CsAg(NO3)2 [C2/m]; r2SCAN meta-GGA; electron effective mass along c: 2.1 mₑ; electron effective mass along b: 3.6 mₑ